DFT-r2SCAN run on Sc8As4S3 in C2/m, no. 12 finished: phonon energy at 50% accumulation of the 77 K electrical resistivity = 20 meV
DFT-r2SCAN run on ScHf5Zr2 in Fmm2, no. 42 finished: mean Bader basin volume V_Bader of Sc = 12.9 Å^3, mean Bader basin volume V_Bader of Hf = 25.5 Å^3, mean Bader basin volume V_Bader of Zr = 21.0 Å^3
r2SCAN+U run on CaTiTa(PO4)3 in R3c, no. 161 finished: maximum spin moment within an atomic sphere = 0.70 μ_B, energy difference E_non-AM − EAM between the most stable non-altermagnetic and altermagnetic orders = -0.8 meV per magnetic atom
r2SCAN+rVV10 shifted to the HSE06 gap run on K4Ce3ScS8 in R-3m, no. 166 finished: calculated absorption onset relative to the band gap = 0.16 eV, absorption threshold for vertical transitions at α = 10 μm⁻¹ = 5.24 eV, direct absorption coefficient at 589 nm = 0.00 per μm, ideal solar cell efficiency η (thickness L = 0.5 μm, direct absorption) = 6.1 %
DFT-r2SCAN run on LiNi8Ga3O16 in C2 finished: shear modulus G = 65 GPa, Young's modulus = 176 GPa
DFT-r2SCAN run on germanium disulphide in I-42d, no. 122 (remark: signs depend on the cell's orientation) finished: electronic term of the EO tensor element r41 = -3.03 pm/V, electronic term of the EO tensor element r63 = -3.15 pm/V
DFT-r2SCAN run on CrPd12 in Im-3, no. 204 (remark: not the ground state) finished: density of states within about 0.4 eV of the Fermi energy = 1.363 states/eV per atom, DOS spin polarization near EF = 35.48 %, largest single-site spin moment (m_max) = 3.045 μ_B
DFT-r2SCAN run on VMoSi in Ima2 finished: volume = 13.8 Å³/atom
DFT-r2SCAN run on ordered BeSe0.5S0.5 in I-42d, no. 122, 600 K finished: force from third-order IFCs as % of that from second-order IFCs at classical thermal displacements = 22, 4ph percentage of the scattering rate of heat-carrying modes = 9, percentage contribution of tunneling to thermal conductivity = 1
r2SCAN+SOC run on Ir5Rh4 in I4/mmm, no. 139, (100)-oriented surface, t_film = 16.1 Å (remark: doubtful: it includes the strain energy of another functional's geometry) finished: surface energy γ = 2.78 J/m^2
DFT-r2SCAN run on ordered Mg0.7Zn0.3O in Pmmm, no. 47 finished: volume = 9.4 Å³/atom
DFT-r2SCAN run on Na3Ce2CrS6 in C2/m, no. 12 finished: magnetic moment per atom = 0.42 Bohr magnetons per atom
r2SCAN+U run on CaMn2O4 in Pbcm, no. 57 finished: magnetic moment per atom = 0.00 Bohr magnetons per atom
r2SCAN+rVV10 run on CeCl2F4 in P2/m, no. 10 finished: spin polarization of the density of states at the Fermi level = 83 %
DD-PBE0 run on BaSrMgTe3 in Cmcm finished: calculated direct band gap = 2.796 eV
r2SCAN shifted to the HSE06 gap run on β2-Na2ThF6 finished: n∞ = 1.49, ε_inf = 2.23, index of refraction at 589 nm = 1.50, long-wavelength birefringence = 0.004, Δn(589 nm) = 0.004, Abbe number Vd = 94
r2SCAN+rVV10 with HSE06 band edges run on BaGa2Se4 in Cccm, no. 66, V_{Se}, crystallographic site 8l, atomic coordinates 0.24, 0.91, 0 finished: zero-phonon line (ZPL) for electron capture at q = +1 = 1.71 eV, E_rel (e⁻ capture at q = +1) = 1.01 eV, average vibrational quantum for electron capture by a centre of charge +1 = 17 meV, lower bound on the HR factor for electron capture at charge +1 = 59.3, classical nonradiative multiphonon (NMP) barrier for electron capture in charge state +1 = 0.12 eV, luminescence band maximum for radiative capture of an electron by the defect with charge +1 = 0.70 eV
DFT-HSE06 run on seleninyl difluoride in Pca2_1, no. 29 finished: calculated band-gap energy = 5.50 eV
r2SCAN+U run on Sr3CuSb2O9 in C2/m, no. 12 finished: formation energy relative to the convex hull = 43 meV/atom, D_calc = 6.17 g cm⁻³, spin-orbit-corrected formation energy per atom = -2.264 eV atom⁻¹
CAM-B3LYP run on ScInGa2N4 in P3m1, no. 156, under an applied pressure of 4.5 GPa finished: calculated direct band gap = 5.317 eV
r2SCAN+rVV10 run on C9H9NO2 in P-1, no. 2 finished: formation energy relative to the convex hull = 183 meV/atom, E_coh = 5.03 eV atom⁻¹, D_calc = 1.48 g cm⁻³
DFT-PBEsol run on Sc2SeO in R-3m, no. 166 finished: lowest q = 0 optical phonon frequency ν_opt (minus sign if imaginary) = 188.3 cm⁻¹
DFT-r2SCAN run on NiGeN2 in P6_3/mmc, no. 194 finished: volume = 10.3 Å³/atom
r2SCAN+rVV10 run on AgSbO(SeO3)2 in Cmcm, no. 63 finished: formation energy relative to the convex hull = 0.0 meV/atom, E_coh = 3.82 eV atom⁻¹, D_calc = 5.55 g cm⁻³, spin-orbit-corrected formation energy per atom = -0.966 eV atom⁻¹